{"compound": "K2FeP2O7", "space_group": "P-421m", "system": "neutral O vacancy, site 4e at 0.36 0.86 0.77, O-rich", "method": "r2SCAN+U", "Δμ_tot [Bohr magnetons]": 0.0}